Simulation summary

Heusler GaFeCo2 | r2SCAN | gain of a spin spiral over the lowest collinear order 0.0 meV per magnetic atom | share of a twist's cost that competing couplings take away 5 % | angle from collinear of the spiral's nearest spins that turn 0.00 ° | twist of the spin spiral 0 ° per nm